Calculated properties

Calculations on trigonal AlGaInP3 in P3m1, no. 156 with PBEsol yield a unit-cell parameter a of 3.952 Å, a length of lattice vector c of 9.723 Å, a D_calc of 3.844 g/cc, an average nearest-neighbor distance ⟨d_NN⟩ of 2.386 Å, a min. Ga–1NN distance of 2.365 Å and a maximum distance from Ga to its first-shell neighbors of 2.401 Å. When CdS (P63mc) is measured, a = 4.136, c = 6.713 Å (hexagonal) and the density is 4.82 g/cm³ (greenockite, hexagonal). With PBEsol, we obtain for wurtzite CdS in P63mc a unit-cell parameter a of 4.131 Å, a length of lattice vector c of 6.721 Å, a D_calc of 4.831 g/cc, an average nearest-neighbor distance ⟨d_NN⟩ of 2.525 Å and a shortest interatomic distance involving Cd of 2.525 Å.